Computed values

We ran r2SCAN on Cu2ZrS3 (C2/m) and found that its E_form is -1.03 eV per atom.